Simulation summary

Al₃B₃N₄Sb₂ (#156) was studied in r²SCAN+rVV10, where its volume of the conventional unit cell (Z = 1) equals 149.1 Å³.

Within r²SCAN+rVV10, sodium tetrafluoridobromate(III) (#140) is found to have a cell volume V of 330.7 Å³ and a number of formula units Z of 4.

Within PBEsol, PbSnSeTe (#25) is found to have a conventional cell volume of 238.5 Å³ and a number of atoms in the cell of 8.

TaO₂I (#63) was studied in r2SCAN, where its cell volume (16 atoms) equals 315.5 Å³ and its volume per atom equals 19.72 Å³.

Ba₂BiCoO₅ (#28) was studied in r²SCAN+U, where its volume of the unit cell (Z = 4) equals 598.3 Å³.

MoTaW₂ (#123) was studied in EAM (force field), where its unit-cell volume equals 65.14 Å³ and its number of atoms in the cell equals 4.

Within r2SCAN, AlNb₄O₁₀ (#136) is found to have a unit cell volume of 336.0 Å³, a number of formula units Z of 2 and a volume per atom of 11.20 Å³.

Ga₃PSb₂ (#119) was studied in PBEsol, where its cell volume (12 atoms) equals 306.1 Å³.

Cd₃SiP₂S₂ (#115) was studied in r2SCAN, where its conventional cell volume (8 atoms) equals 185.4 Å³.

Hg2Zn2S3Se (P3m1) was studied in SevenNet-l3i5 (machine-learned potential), where its volume of the conventional unit cell equals 194.9 Å³ and its number of atoms in the cell equals 8.

HfAu₄Cd (#12) was studied in r2SCAN, where its cell volume (12 atoms) equals 222.5 Å³ and its volume per atom equals 18.54 Å³.

Within SevenNet-0 (machine-learned potential), ZrAu₂ (#139) is found to have a cell volume V (6 atoms) of 115.5 Å³ and a volume per atom of 19.26 Å³.